Computed values

ThAuSi (space group P-6m2)
functional: r2SCAN
absorption of a small sphere in water (400 to 700 nm): 15 μm²/μm³
absorption of a small sphere in water (700 to 1350 nm): 5.9 μm²/μm³

(310)-oriented Ti4Co4Ge7 surface (space group I4/mmm), no spin
functional: r2SCAN
work function: 4.42 eV

MgZn3Se4 (space group P-43m), interstitial Zn
functional: HSE06
remark: further charges may be stable
transition level above valence band (+2/0): 2.22 eV
transition level below conduction band (+2/0): 0.42 eV

Y2RhSbO7 (space group Imma)
functional: r2SCAN
highest phonon frequency: 780 cm-1
mean phonon frequency: 368 cm-1
Debye temperature of the mean phonon frequency: 706 K
widest phonon gap: 18 cm-1
zero point energy: 68.5 meV/atom
isochoric specific heat at 298 K: 0.403 J/(g K)